Computed values

α-manganese arsenide [P6_3/mmc, hexagonal] / r2SCAN+D3 / conventional cell volume (4 atoms) 67.92 Å³
MnFe3In4 [P4/mmm, tetragonal] / PBEsol / unit cell volume (Z = 1) 126.7 Å³
La3Au2Zn [P4/mmm] / PBEsol / unit cell volume 152.7 Å³ / number of formula units Z 1
Fe2Ga2Si [C2/m, monoclinic] / PBEsol / cell volume (Z = 2) 128.4 Å³
KBaAu2Sb2 [P-3m1] / r2SCAN+rVV10 / volume of the conventional unit cell 186.5 Å³ / number of formula units Z 1
PdSe2Br6 [P-1, triclinic] / HSEsol / volume of the unit cell (Z = 1) 297.8 Å³ / volume per atom 33.09 Å³
TiSi3C4 [P3m1] / PBEsol / volume of the conventional unit cell (8 atoms) 87.57 Å³
Ni8ZnSi2 [Immm, orthorhombic] / r2SCAN / cell volume V (22 atoms) 241.6 Å³ / volume per atom 10.98 Å³
gallium antimonide [P4/nmm, tetragonal] / rev-vdW-DF2 / unit cell volume 94.91 Å³ / number of formula units Z 2
WCrO6 [P2_1, monoclinic] / PBEsol / volume of the conventional unit cell 207.2 Å³ / number of formula units Z 2 / volume per atom 12.95 Å³
Na2CuF4 [P2_1/c, monoclinic] / r2SCAN+U / unit cell volume 167.4 Å³ / number of atoms in the cell 14 / volume per atom 11.96 Å³
TaW5 [C2/m] / PET-MAD-S 1.6 (machine-learned potential) / unit cell volume (Z = 2) 194.8 Å³
AgAlSiS4 [I-4] / HSE06 / cell volume V (Z = 2) 303.5 Å³
Ta3Hf2ZrSb2 [Pm, monoclinic] / SevenNet-0 (machine-learned potential) / conventional cell volume (Z = 1) 159.9 Å³
Y2Cu5Be2Al3 [Pmmn, orthorhombic] / r2SCAN / volume of the conventional unit cell (24 atoms) 355.4 Å³
MoRu [P4/nmm, tetragonal] / HSE06 / cell volume V (Z = 2) 58.96 Å³